Simulation summary

* Ba2MgIn6 (P-3m1): DFT-r2SCAN states at the Fermi level per eV per atom of its element (Ba 5d) 0.51, states at the Fermi level per eV per atom of its element (In 5s) 0.052, states at the Fermi level per eV per atom of its element (In 5p) 0.41
* C10H8Cl2CuN2 (C2/c): r²SCAN+rVV10 energy above hull 248 meV/atom, cohesive energy 5.00 eV/atom, density 1.96 g/cm³
* BaAu3Al (Immm): DFT-r2SCAN reflectance (450 nm) 46 %, reflectance (550 nm) 56 %, reflectance (633 nm) 58 %, reflectance (650 nm) 59 %
* CdIrAsO6 (P-31c): DFT-r2SCAN mean spins with what they induce (Ir) 1.94 μB
* Ba5Bi2O2 (C2/m): r²SCAN+rVV10 formation energy -1.9 eV per atom
* (110) BaSr3Ti4O12 surface (I4mm): DFT-r2SCAN surface energy 1.3 J/m²
* Ca4Ag3F12 (Im-3): DFT-r2SCAN volume 16 Å³ per atom
* CaTi2O4 (Cmcm), point defect Bi_Ca, 1 out of 6: MS0 (remark: doubtful: it includes the strain energy of another functional's geometry) substitution energy 7.1 eV
* SrSe2 (Pnma): r²SCAN+rVV10 elastic constant (C44) 30.0 GPa, elastic constant (C55) 32.4 GPa, elastic constant (C66) 47.1 GPa
* HfCuIn (Cmcm): DFT-r2SCAN colour CIELAB (L*) 78, colour CIELAB (a*) -1, colour CIELAB (b*) 3, colour CIELAB (C*) 3
* (111) full-Heusler Co2TiSn surface, top layer half a plane of Ti, then Co: DFT-r2SCAN moment within spheres of topmost atoms (Co) 1.37 μB
* Sr3In2Ge (Pnma): DFT-r2SCAN volume 37 Å³ per atom
* CaVF7 (P2_1/m): DFT-r2SCAN distance to the next valence band 0.00 eV
* Zr9Pd11 (I4/m): DFT-r2SCAN mean Bader charge (Zr) 1.65 e, mean Bader charge (Pd) -1.35 e
* Ir4NiSi2 (R-3m): PET-OMAD-S (machine-learned potential) volume 13 Å³ per atom
* LaAlF6 (R-3): SevenNet-l3i5 (machine-learned potential) bulk modulus 11 GPa
* Bi2MgMnS4Br2 (C2/m): DFT-r2SCAN field gradient Vzz (Br) -9.97 ×10²¹ V/m², field gradient's asymmetry (Br) 0.27, quadrupole coupling size (Br) 74.4 MHz, highest NQR line (Br) 37.6 MHz
* TaIrCu (Imm2): DFT-r2SCAN mean Bader charge (Ta) 1.36 e, mean Bader charge (Ir) -1.21 e, mean Bader charge (Cu) -0.15 e
* Ti2V4Si3C3 (C2/c): DFT-r2SCAN formation energy -0.7 eV per atom
* TlPdPuS3 (Cmcm): DFT-r2SCAN field gradient Vzz (Tl) -9.13 ×10²¹ V/m², field gradient's asymmetry (Tl) 0.68
* BaAg2TiS4 (I222): r²SCAN with spin–orbit coupling (remark: The undoped crystal's own electrons and holes change the coefficient by 10 μV/K or more up to 10¹⁸ per cm³ at 600 K and up to 10¹⁹ at 900 K, and the second set's often at heavier doping and lower temperature too. Those values hang on the gap, and on giving electrons and holes the same relaxation time. r2SCAN usually makes a gap too narrow. HSE06 gives these bands a gap of 1.25 eV) undoped Seebeck coefficient (a, 300 K) 733 μV/K, undoped Seebeck coefficient (a, 600 K) 386 μV/K, undoped Seebeck coefficient (a, 900 K) 275 μV/K, undoped Seebeck coefficient (b, 300 K) 730 μV/K, undoped Seebeck coefficient (b, 600 K) 388 μV/K, undoped Seebeck coefficient (b, 900 K) 283 μV/K
* PdNi3Si2 (P4mm): MACE-MPA-0 (machine-learned potential) lowest optical phonon at the zone centre (negative if imaginary) 116.2 cm⁻¹
* a-La2O3, point defect Ca_La, mean of the individual site values: DFT-HSE06 (remark: this method failed its lab check; a learned potential made the glass) transition level above valence band (0/-1) 0.73 eV, transition level below conduction band (0/-1) 4.03 eV
* hawleyite (cadmium sulfide), point defect S_i: DFT-HSE06 (remark: further charges may be stable) transition level above valence band (+2/+1) 0.41 eV, transition level below conduction band (+2/+1) 1.70 eV, transition level above valence band (+1/0) 0.68 eV, transition level below conduction band (+1/0) 1.43 eV
* Rb2InGaS4 (P2/m): DFT-PBEsol lowest optical phonon at the zone centre (negative if imaginary) 60.81 cm⁻¹, mean electronic relative permittivity 6.013, long-wavelength refractive index (mean over directions) 2.452
* Re(0001)/rhombohedral perovskite-structured LaAlO3(10−14) stack: r²SCAN+rVV10 (remark: this method failed a lab check: a work of adhesion's change between two substrates) work of separation 1.48 J/m², work of adhesion (at most twice the metal's surface energy) 1.48 J/m², contact angle 123 degrees
* anti-Ruddlesden-Popper Na4OI2, holes: HSE06 with spin–orbit coupling Seebeck coefficient at 900 K (doping 1e+18 per cm³) 854 μV/K, Seebeck coefficient at 900 K (doping 1e+19 per cm³) 656 μV/K, Seebeck coefficient at 900 K (doping 1e+20 per cm³) 458 μV/K, Seebeck coefficient at 900 K (doping 1e+21 per cm³) 263 μV/K
* La5BiTe4 (I4/mmm): PBEsol with spin–orbit coupling resistivity rise at 300 K 0.34 % per K, resistivity at 77 K 5.7 μΩ cm, resistivity of 8nm wire along best of three axes at 300 K 43 μΩ cm, current weighted mean free path at 300 K 6.9 nm, Drude lifetime at 300 K 11 fs, electronic thermal conductivity by Wiedemann Franz at 300 K 27 W/(m K)
* CsZnAs (P6_3/mmc): SCAN+rVV10 volume 30 Å³ per atom
* Ca6Ag2AuN (P2_1/c): DFT-r2SCAN resistivity times mean free path along worst axis 79.1 ×10⁻¹⁶ Ω m²
* RbCaCuH4 (P2_1/m): DFT-r2SCAN mean Bader basin volume (Rb) 29.4 Å³, mean Bader basin volume (Ca) 13.9 Å³, mean Bader basin volume (Cu) 16.9 Å³, mean Bader basin volume (H) 11.7 Å³
* TcH6F12 (R-3): r²SCAN+rVV10 shifted to the HSE06 gap refractive index at 589 nm (across c) 1.56, refractive index at 589 nm (along c) 1.53